Computed values

We ran the study of doping limits (r2SCAN+rVV10, against HSE06's band edges) on ordered CdSe0.8S0.2 in #156 and found that its n-type doping limit below the conduction-band bottom is -0.79 eV, its p-type doping limit above the valence-band top is -0.23 eV and its lower doping limit is -0.79 eV.